compound & symmetry & functional & theoretical band gap by HISS [eV] & theoretical excess of the least direct gap over the band gap by HISS [eV] \\
\hline
C$_{2}$O$_{2}$Tl & C2/m, no. 12 & HISS & 3.18 & 0.07 \\